formula  space group  functional  result
monoclinic Lu1 O9 P3  Cc  r²SCAN, of the electrons alone, at long wavelengths  birefringence Δn 0.024; refr. index 1.583
rhombohedral In1 Te8 Zr4  R-3m  r²SCAN+rVV10  PDOS(EF) of indium 5s orbitals per eV per atom of In 0.092; PDOS(EF) of indium 5p orbitals per eV per atom of In 0.033; PDOS(EF) of zirconium 4d orbitals per eV per atom of Zr 0.84; PDOS(EF) of tellurium 5s orbitals per eV per atom of Te 0.008; PDOS(EF) of tellurium 5p orbitals per eV per atom of Te 0.093